Crystal & Symmetry & Theory & Remark & Slope of the HSE06 band gap with the logarithm of the volume [eV] & HSE06 gap's slope with pressure [meV per GPa] \\
\hline
Cs2TlErBr6 & P21/c, monoclinic & HSE06, on r²SCAN+rVV10's cells & 4f levels left out & 3.48 & -215.9 \\